Computed values

DFT-r2SCAN predicts that AgBr [P63/mmc] has a density ρ of 6.42 g/cm3, a ΔE vs. competing phases of 58 meV/atom and an atomization energy per atom of 2.50 eV atom⁻¹. In the lab, AgBr (Fm-3m) shows a density of 6.47 g/cm³ (single crystal, 293 K) and a cohesive energy of 118.7 kcal/mol (298 K). DFT-r2SCAN gives Ni2MnGe [I4/mmm] a density ρ of 8.43 g/cm3, a ΔE vs. competing phases of 11 meV/atom, an atomization energy per atom of 4.40 eV atom⁻¹ and a density of states at the Fermi energy of 0.39 per eV per atom. DFT-PBE predicts that thiospinel Ni2CoS4 [Fd-3m] has a density ρ of 4.89 g/cm3, a ΔE vs. competing phases of 51 meV/atom, an atomization energy per atom of 4.22 eV atom⁻¹ and a density of states at the Fermi energy of 0.49 per eV per atom. DFT-r2SCAN gives BaNbO₃ [P6₃/mmc, No. 194] a density ρ of 6.35 g/cm3, a ΔE vs. competing phases of 79 meV/atom and an atomization energy per atom of 6.44 eV atom⁻¹.